Calculated properties

compound; symmetry; method; result
wurtzite GaAs; -; DFT-LDA; volume of the conventional unit cell (Z = 2) 88.36 Å³
TiNbGe4; F222, No. 22; DFT (PBEsol); "unit cell volume (Z = 4) 376.6 Å³; volume per atom 15.69 Å³"
Mg3Sn3S2Se4; P-3m1, No. 164; DFT (PBEsol); "cell volume (Z = 1) 267.3 Å³; volume per atom 22.27 Å³"
V3Cr3Ge2; R32; DFT (r2SCAN); "unit cell volume (hexagonal axes) 298.0 Å³; number of atoms in the cell 24; volume per atom 12.42 Å³"